Task: estimate the r2SCAN result for Mg2TiSn (P4/mmm) (remark: metallic, and in good metals electrons carry most of the heat).
Answer: electronic thermal conductivity by Wiedemann Franz at 300 K 41 W/(m K), bulk over shear modulus 1.29, longitudinal sound speed 5.55 km/s, transverse sound speed 3.42 km/s, mean sound speed 3.78 km/s, Debye temperature 414 K and minimum lattice thermal conductivity 0.93 W/(m K)